{"formula": "Ca2SiB2O7", "sg": "P-421m", "xc": "DFT-r2SCAN", "constant-volume specific heat capacity at 298 K [kJ/(kg K)]": 0.761}
{"formula": "LaBiO₃ (lanthanum bismuth oxide)", "sg": "#148", "xc": "DFT-r2SCAN", "constant-volume specific heat capacity at 298 K [kJ/(kg K)]": 0.273}
{"formula": "Sr₃Ga₂N₄ (strontium gallium nitride)", "sg": "#15", "xc": "DFT-r2SCAN", "constant-volume specific heat capacity at 298 K [kJ/(kg K)]": 0.408}
{"formula": "aluminum monoxycarbide", "sg": "#33", "xc": "DFT-r2SCAN", "constant-volume specific heat capacity at 298 K [kJ/(kg K)]": 0.798}
{"formula": "CuGd₃GeS₇", "sg": "#173", "xc": "DFT-r2SCAN", "constant-volume specific heat capacity at 298 K [kJ/(kg K)]": 0.327}
{"formula": "ordered Ga₀.₂₅Al₀.₇₅N", "sg": "#215", "xc": "DFT-r2SCAN", "constant-volume specific heat capacity at 298 K [kJ/(kg K)]": 0.600}
{"formula": "Sr₂Sc₂B₄O₁₁", "sg": "#2", "xc": "DFT-r2SCAN", "constant-volume specific heat capacity at 298 K [kJ/(kg K)]": 0.634}
{"formula": "Rb2PtSe2", "sg": "Immm", "xc": "r2SCAN+rVV10", "constant-volume specific heat capacity at 298 K [kJ/(kg K)]": 0.231}
{"formula": "CsPdF₃ (cesium palladium fluoride)", "sg": "#221", "xc": "DFT-r2SCAN", "constant-volume specific heat capacity at 298 K [kJ/(kg K)]": 0.387}
{"formula": "iron indium sulfide", "sg": "#121", "xc": "r2SCAN+rVV10", "constant-volume specific heat capacity at 298 K [kJ/(kg K)]": 0.383}
{"formula": "Nowotny–Juza lithium zinc nitride", "xc": "DFT-r2SCAN", "constant-volume specific heat capacity at 298 K [kJ/(kg K)]": 0.658}
{"formula": "TbKGeS₄", "sg": "#4", "xc": "r2SCAN+rVV10", "constant-volume specific heat capacity at 298 K [kJ/(kg K)]": 0.399}
{"formula": "Pb₂SeO₄F₂", "sg": "#15", "xc": "DFT-r2SCAN", "constant-volume specific heat capacity at 298 K [kJ/(kg K)]": 0.310}
{"formula": "GeSiON₂", "sg": "#4", "xc": "DFT-r2SCAN", "constant-volume specific heat capacity at 298 K [kJ/(kg K)]": 0.520}
{"formula": "Ba4Ga2O7", "sg": "P21/c", "xc": "DFT-r2SCAN", "constant-volume specific heat capacity at 298 K [kJ/(kg K)]": 0.344}
{"formula": "Sr₅NbN₅ (strontium niobium nitride)", "sg": "#57", "xc": "DFT-r2SCAN", "constant-volume specific heat capacity at 298 K [kJ/(kg K)]": 0.388}
{"formula": "Ag4CdGe2S7", "sg": "Cc", "xc": "DFT-r2SCAN", "constant-volume specific heat capacity at 298 K [kJ/(kg K)]": 0.351}
{"formula": "AlPSe4", "sg": "I222", "xc": "r2SCAN+rVV10", "constant-volume specific heat capacity at 298 K [kJ/(kg K)]": 0.358}
{"formula": "wurtzite-stannite ZnAg₂GeS₄", "xc": "DFT-r2SCAN", "constant-volume specific heat capacity at 298 K [kJ/(kg K)]": 0.378}
{"formula": "Cs₂La₂PaSe₆ (cesium lanthanum protactinium selenide)", "sg": "#12", "xc": "r2SCAN+rVV10", "constant-volume specific heat capacity at 298 K [kJ/(kg K)]": 0.214}
{"formula": "intermetallic ZrFeIrAl", "sg": "#216", "xc": "DFT-r2SCAN", "constant-volume specific heat capacity at 298 K [kJ/(kg K)]": 0.247}